Simulation summary

Cl8 Fe2 Sr1 Tl1 (space group C2/m, No. 12) was studied in r²SCAN, where its Curie-Weiss temperature θ<sub>CW</sub> equals 14 K.
Ba2 Cr2 F11 Tl1 (space group I4/mmm, No. 139) was studied in r2SCAN+U, where its Curie-Weiss temperature θ<sub>CW</sub> equals -49 K.